Calculated properties

| Formula | Symmetry | System | Functional | Result |
|---|---|---|---|---|
| cubic yttrium hexaboride (YB<sub>6</sub>) | #221 | vanadium on the Y site, 1 out of 8 | DFT (r2SCAN) | average DOS within approximately ±0.4 eV of the Fermi level 0.116 states/eV per atom; spin polarisation of the electronic states near the Fermi level -3.74 %; total spin magnetic moment of the cell 3.213 μB; highest spin moment of any atom 2.560 μB |
| orthorhombic Ta<sub>6</sub>NbMo | #65 | neutral C interstitial (C<sub>i</sub>), supercell of 32 atoms | hybrid DFT (HSE06) | average DOS within approximately ±0.4 eV of the Fermi level 0.870 states/eV per atom |
| Mg2AgAu3Cd10 | Cm | - | hybrid DFT (HSE06) | average DOS within approximately ±0.4 eV of the Fermi level 0.252 states/eV per atom |
| hexagonal TiAlB<sub>4</sub> | #191 | (1+1) SL | DFT (r2SCAN) | average DOS within approximately ±0.4 eV of the Fermi level 0.229 states/eV per atom |